crystal; space group; method; result
NaMnVO4; Pnma; r2SCAN+U; "rms vibrational amplitude of Na in the a direction at 298 K 0.153 Å; rms displacement of Na along the b axis at 298 K 0.123 Å; square root of the c-axis mean-square displacement (MSD) of Na at 298 K 0.116 Å; rms vibrational amplitude of Mn in the a direction at 298 K 0.108 Å; rms displacement of Mn along the b axis at 298 K 0.121 Å; square root of the c-axis mean-square displacement (MSD) of Mn at 298 K 0.106 Å"
MgMoF6; R-3; r2SCAN+U; "square root of the c-axis mean-square displacement (MSD) of Mg at 298 K 0.097 Å; r.m.s. amplitude of thermal vibration of Mg transverse to the c-axis at T = 298 K 0.108 Å; square root of the c-axis mean-square displacement (MSD) of Mo at 298 K 0.087 Å; r.m.s. amplitude of thermal vibration of Mo transverse to the c-axis at T = 298 K 0.098 Å; square root of the c-axis mean-square displacement (MSD) of F at 298 K 0.131 Å; r.m.s. amplitude of thermal vibration of F transverse to the c-axis at T = 298 K 0.131 Å"
Ba3NiTa2O9; P-3m1; r2SCAN+U; "square root of the c-axis mean-square displacement (MSD) of Ba at 298 K 0.075 Å; r.m.s. amplitude of thermal vibration of Ba transverse to the c-axis at T = 298 K 0.075 Å; square root of the c-axis mean-square displacement (MSD) of Ni at 298 K 0.067 Å; r.m.s. amplitude of thermal vibration of Ni transverse to the c-axis at T = 298 K 0.066 Å; square root of the c-axis mean-square displacement (MSD) of Ta at 298 K 0.051 Å; r.m.s. amplitude of thermal vibration of Ta transverse to the c-axis at T = 298 K 0.054 Å"
SrCo2(PO4)2; P-1; r2SCAN+U; "rms vibrational amplitude of P in the a direction at 298 K 0.080 Å; rms displacement of P along the b axis at 298 K 0.085 Å; square root of the c-axis mean-square displacement (MSD) of P at 298 K 0.082 Å; rms vibrational amplitude of O in the a direction at 298 K 0.108 Å; rms displacement of O along the b axis at 298 K 0.109 Å; square root of the c-axis mean-square displacement (MSD) of O at 298 K 0.108 Å"
Y3AuO6; P-1; r²SCAN; "rms vibrational amplitude of Y in the a direction at 298 K 0.061 Å; rms displacement of Y along the b axis at 298 K 0.071 Å; square root of the c-axis mean-square displacement (MSD) of Y at 298 K 0.077 Å; rms vibrational amplitude of Au in the a direction at 298 K 0.064 Å; rms displacement of Au along the b axis at 298 K 0.055 Å; square root of the c-axis mean-square displacement (MSD) of Au at 298 K 0.058 Å"
Y3C4; P4/mnc; r²SCAN; "square root of the c-axis mean-square displacement (MSD) of Y at 298 K 0.070 Å; r.m.s. amplitude of thermal vibration of Y transverse to the c-axis at T = 298 K 0.066 Å; square root of the c-axis mean-square displacement (MSD) of C at 298 K 0.096 Å; r.m.s. amplitude of thermal vibration of C transverse to the c-axis at T = 298 K 0.080 Å"
BaMg3(CO3)4; R32; r²SCAN; "square root of the c-axis mean-square displacement (MSD) of O at 298 K 0.115 Å; r.m.s. amplitude of thermal vibration of O transverse to the c-axis at T = 298 K 0.093 Å"
MnVO3; P-1; r2SCAN+U; "rms vibrational amplitude of Mn in the a direction at 298 K 0.073 Å; rms displacement of Mn along the b axis at 298 K 0.079 Å; square root of the c-axis mean-square displacement (MSD) of Mn at 298 K 0.082 Å; rms vibrational amplitude of V in the a direction at 298 K 0.063 Å; rms displacement of V along the b axis at 298 K 0.062 Å; square root of the c-axis mean-square displacement (MSD) of V at 298 K 0.065 Å"
Fe2TiO5; C2/c; r2SCAN+U; "rms vibrational amplitude of Fe in the a direction at 298 K 0.064 Å; rms displacement of Fe along the b axis at 298 K 0.068 Å; square root of the c-axis mean-square displacement (MSD) of Fe at 298 K 0.070 Å; rms vibrational amplitude of Ti in the a direction at 298 K 0.076 Å; rms displacement of Ti along the b axis at 298 K 0.064 Å; square root of the c-axis mean-square displacement (MSD) of Ti at 298 K 0.079 Å"
CoSF; P2/m; r²SCAN; "rms vibrational amplitude of Co in the a direction at 298 K 0.084 Å; rms displacement of Co along the b axis at 298 K 0.070 Å; square root of the c-axis mean-square displacement (MSD) of Co at 298 K 0.080 Å; rms vibrational amplitude of S in the a direction at 298 K 0.070 Å; rms displacement of S along the b axis at 298 K 0.069 Å; square root of the c-axis mean-square displacement (MSD) of S at 298 K 0.076 Å"
CaCoP2O7; P-1; r2SCAN+U; "rms vibrational amplitude of P in the a direction at 298 K 0.075 Å; rms displacement of P along the b axis at 298 K 0.068 Å; square root of the c-axis mean-square displacement (MSD) of P at 298 K 0.070 Å; rms vibrational amplitude of O in the a direction at 298 K 0.100 Å; rms displacement of O along the b axis at 298 K 0.089 Å; square root of the c-axis mean-square displacement (MSD) of O at 298 K 0.092 Å"
BaLaCuO2(BO3); P4bm; r²SCAN; "square root of the c-axis mean-square displacement (MSD) of B at 298 K 0.077 Å; r.m.s. amplitude of thermal vibration of B transverse to the c-axis at T = 298 K 0.076 Å; square root of the c-axis mean-square displacement (MSD) of O at 298 K 0.107 Å; r.m.s. amplitude of thermal vibration of O transverse to the c-axis at T = 298 K 0.093 Å"
TaZn2; P6_3/mmc; r²SCAN; "square root of the c-axis mean-square displacement (MSD) of Ta at 298 K 0.057 Å; r.m.s. amplitude of thermal vibration of Ta transverse to the c-axis at T = 298 K 0.058 Å; square root of the c-axis mean-square displacement (MSD) of Zn at 298 K 0.072 Å; r.m.s. amplitude of thermal vibration of Zn transverse to the c-axis at T = 298 K 0.071 Å"
8H-ZnS; P6_3mc; r²SCAN; "square root of the c-axis mean-square displacement (MSD) of Zn at 298 K 0.102 Å; r.m.s. amplitude of thermal vibration of Zn transverse to the c-axis at T = 298 K 0.102 Å; square root of the c-axis mean-square displacement (MSD) of S at 298 K 0.090 Å; r.m.s. amplitude of thermal vibration of S transverse to the c-axis at T = 298 K 0.090 Å"
BaCoO2; P3_121; r2SCAN+U; "square root of the c-axis mean-square displacement (MSD) of Ba at 298 K 0.097 Å; r.m.s. amplitude of thermal vibration of Ba transverse to the c-axis at T = 298 K 0.102 Å; square root of the c-axis mean-square displacement (MSD) of Co at 298 K 0.089 Å; r.m.s. amplitude of thermal vibration of Co transverse to the c-axis at T = 298 K 0.087 Å; square root of the c-axis mean-square displacement (MSD) of O at 298 K 0.111 Å; r.m.s. amplitude of thermal vibration of O transverse to the c-axis at T = 298 K 0.115 Å"
tetragonal PdBi2; -; r2SCAN+rVV10; "square root of the c-axis mean-square displacement (MSD) of Pd at 298 K 0.119 Å; r.m.s. amplitude of thermal vibration of Pd transverse to the c-axis at T = 298 K 0.161 Å; square root of the c-axis mean-square displacement (MSD) of Bi at 298 K 0.126 Å; r.m.s. amplitude of thermal vibration of Bi transverse to the c-axis at T = 298 K 0.124 Å"
AgGaTe2; I-42d; r2SCAN+rVV10; "square root of the c-axis mean-square displacement (MSD) of Ag at 298 K 0.171 Å; r.m.s. amplitude of thermal vibration of Ag transverse to the c-axis at T = 298 K 0.171 Å; square root of the c-axis mean-square displacement (MSD) of Ga at 298 K 0.120 Å; r.m.s. amplitude of thermal vibration of Ga transverse to the c-axis at T = 298 K 0.124 Å; square root of the c-axis mean-square displacement (MSD) of Te at 298 K 0.131 Å; r.m.s. amplitude of thermal vibration of Te transverse to the c-axis at T = 298 K 0.122 Å"
Ag3Cr(NH3)6(CN)6·2H2O; P-1; r2SCAN+rVV10; "rms vibrational amplitude of N in the a direction at 298 K 0.192 Å; rms displacement of N along the b axis at 298 K 0.181 Å; square root of the c-axis mean-square displacement (MSD) of N at 298 K 0.187 Å; rms vibrational amplitude of H in the a direction at 298 K 0.253 Å; rms displacement of H along the b axis at 298 K 0.242 Å; square root of the c-axis mean-square displacement (MSD) of H at 298 K 0.255 Å"
MnAlSiO5; Pnnm; r2SCAN+U; "rms vibrational amplitude of Mn in the a direction at 298 K 0.078 Å; rms displacement of Mn along the b axis at 298 K 0.063 Å; square root of the c-axis mean-square displacement (MSD) of Mn at 298 K 0.054 Å; rms vibrational amplitude of Al in the a direction at 298 K 0.061 Å; rms displacement of Al along the b axis at 298 K 0.062 Å; square root of the c-axis mean-square displacement (MSD) of Al at 298 K 0.060 Å"
Na3RhH6; Pnma; r²SCAN; "rms vibrational amplitude of H in the a direction at 298 K 0.185 Å; rms displacement of H along the b axis at 298 K 0.206 Å; square root of the c-axis mean-square displacement (MSD) of H at 298 K 0.194 Å"
CaBe2P2; P-3m1; r²SCAN; "square root of the c-axis mean-square displacement (MSD) of Ca at 298 K 0.082 Å; r.m.s. amplitude of thermal vibration of Ca transverse to the c-axis at T = 298 K 0.079 Å; square root of the c-axis mean-square displacement (MSD) of Be at 298 K 0.091 Å; r.m.s. amplitude of thermal vibration of Be transverse to the c-axis at T = 298 K 0.091 Å; square root of the c-axis mean-square displacement (MSD) of P at 298 K 0.072 Å; r.m.s. amplitude of thermal vibration of P transverse to the c-axis at T = 298 K 0.072 Å"
Cu2ZnMnS4; I-42m; r²SCAN; "square root of the c-axis mean-square displacement (MSD) of Cu at 298 K 0.124 Å; r.m.s. amplitude of thermal vibration of Cu transverse to the c-axis at T = 298 K 0.118 Å; square root of the c-axis mean-square displacement (MSD) of Zn at 298 K 0.119 Å; r.m.s. amplitude of thermal vibration of Zn transverse to the c-axis at T = 298 K 0.118 Å; square root of the c-axis mean-square displacement (MSD) of Mn at 298 K 0.108 Å; r.m.s. amplitude of thermal vibration of Mn transverse to the c-axis at T = 298 K 0.107 Å"
Tb(SO4)F·H2O; P21/c; r²SCAN; "rms vibrational amplitude of F in the a direction at 298 K 0.108 Å; rms displacement of F along the b axis at 298 K 0.088 Å; square root of the c-axis mean-square displacement (MSD) of F at 298 K 0.104 Å"
Li2ZnGeO4; Pmn2_1; r²SCAN; "rms vibrational amplitude of Ge in the a direction at 298 K 0.066 Å; rms displacement of Ge along the b axis at 298 K 0.070 Å; square root of the c-axis mean-square displacement (MSD) of Ge at 298 K 0.072 Å; rms vibrational amplitude of O in the a direction at 298 K 0.081 Å; rms displacement of O along the b axis at 298 K 0.083 Å; square root of the c-axis mean-square displacement (MSD) of O at 298 K 0.085 Å"